At the r2SCAN level, Sr2NiRhGa4 (Amm2, no. 38) shows a position of the reflectivity dip of 410 nm and a reflectance R(λ_dip) of 36 %.

At the r²SCAN+rVV10 level, Y6MgTe8 (Fm-3m, no. 225) shows a position of the reflectivity dip of 620 nm and a reflectance R(λ_dip) of 9 %.